| formula | symmetry | method | remark | result |
|---|---|---|---|---|
| Mo | Im-3m | PBE | - | cell volume V (2 atoms) 31.61 Å³; volume per atom 15.80 Å³ |
| Sr3AsP | #156 | HSE06 | doubtful: it relaxed to a cell whose proportions differ from the given one's by over 8% | unit cell volume (Z = 1) 163.7 Å³ |